First-principles data

SnWTe8 (space group P422)
functional: PET-OMat-S (machine-learned potential)
unit-cell volume (Z = 1): 345.1 Å³

LiYCr3O8 (space group P3m1)
functional: PBE+U
unit-cell volume (13 atoms): 146.8 Å³

TcNiIr (space group Cmcm)
functional: r2SCAN meta-GGA
unit-cell volume (12 atoms): 156.4 Å³
volume per atom: 13.03 Å³

chalcopyrite AISe
functional: MACE-MPA-0 (machine-learned potential)
unit-cell volume (16 atoms): 466.4 Å³
volume per atom: 29.15 Å³

CsBBr3 (space group Pnnm)
functional: r2SCAN+rVV10
unit-cell volume (Z = 4): 606.2 Å³

NaCaVO4 (space group Cmcm)
functional: r2SCAN meta-GGA
unit-cell volume: 387.5 Å³
number of formula units Z: 4

Hg4ZnS4Te (space group Imm2)
functional: HISS
unit-cell volume: 515.3 Å³
number of formula units Z: 2
volume per atom: 25.77 Å³

Li3Cu4CoO8 (space group C2/m)
functional: r2SCAN+U
unit-cell volume: 285.8 Å³
number of formula units Z: 2

Sr2HgTe2 (space group P4/nmm)
functional: r2SCAN+rVV10
unit-cell volume (10 atoms): 349.3 Å³

In2GaAsSb2 (space group Pmn21)
functional: DFT-LDA
unit-cell volume: 355.5 Å³
number of atoms in the cell: 12

CsHg (space group P-1)
functional: DFT (PBE)
unit-cell volume (8 atoms): 421.6 Å³

AgMgGaTe3 (space group Cm)
functional: r2SCAN+rVV10
unit-cell volume (Z = 2): 375.7 Å³

InBr (space group Cmcm)
functional: r2SCAN+rVV10
unit-cell volume (Z = 4): 248.9 Å³

WSSe (space group P-3m1)
functional: GFN1-xTB (tight binding)
unit-cell volume (6 atoms): 107.7 Å³

Cd3Pb3S5Se (space group P3m1)
functional: r2SCAN meta-GGA
unit-cell volume (Z = 1): 362.9 Å³

Ag3In8Ga (space group C2)
functional: r2SCAN meta-GGA
unit-cell volume: 560.4 Å³
number of formula units Z: 2

Sr2CaAs4 (space group Fdd2)
functional: r2SCAN meta-GGA
unit-cell volume: 1541 Å³
number of formula units Z: 8

Zr2Nb (space group C2/m)
functional: r2SCAN meta-GGA
unit-cell volume: 256.7 Å³
number of formula units Z: 4

CsRbMnCl4Br2 (space group I-4m2)
functional: PET-OMat-S (machine-learned potential)
unit-cell volume: 582.5 Å³
number of formula units Z: 2

TaNbRu3 (space group I4mm)
functional: DFT (PBEsol)
unit-cell volume: 153.2 Å³
number of atoms in the cell: 10
volume per atom: 15.32 Å³

NaCl-type rubidium hydride
functional: DFT-LDA
unit-cell volume: 187.5 Å³
number of formula units Z: 4

LiZrPdGa (space group I-4m2)
functional: r2SCAN meta-GGA
unit-cell volume (8 atoms): 125.1 Å³

Nb3Au (space group P4/mmm)
functional: DFT-LDA
unit-cell volume (Z = 1): 67.98 Å³

TaPtSi (space group Pnma)
functional: HSE06 hybrid DFT
unit-cell volume (12 atoms): 180.1 Å³

ordered Ca0.5Sr0.5Hf0.5Ti0.5O3 (space group Pmm2)
functional: SevenNet-l3i5 (machine-learned potential)
unit-cell volume: 133.2 Å³
number of atoms in the cell: 10

Cu3Al3SiSe8 (space group P-4)
functional: optPBE-vdW
unit-cell volume: 348.5 Å³
number of atoms in the cell: 15

LiNbO3 (space group C2/m)
functional: MACE-MPA-0 (machine-learned potential)
unit-cell volume: 253.3 Å³
number of atoms in the cell: 20

ordered Mg0.5Zn0.5SiO3 (space group C2/c)
functional: SevenNet-l3i5 (machine-learned potential)
unit-cell volume (40 atoms): 456.6 Å³
volume per atom: 11.42 Å³

ScHO (space group R-3m)
functional: vdW-DF3-opt2
unit-cell volume (hexagonal axes, Z = 6): 180.2 Å³

Cs3PBr6 (space group Fm-3m)
functional: DFT (PBE)
unit-cell volume: 1723 Å³
number of atoms in the cell: 40

Zr2RuSi2 (space group Immm)
functional: HSE06 hybrid DFT
unit-cell volume: 165.5 Å³
number of atoms in the cell: 10

InAl4P4Sb (space group R3m)
functional: DFT (PBEsol)
unit-cell volume (hexagonal axes): 690.0 Å³
number of formula units Z: 3
volume per atom: 23.00 Å³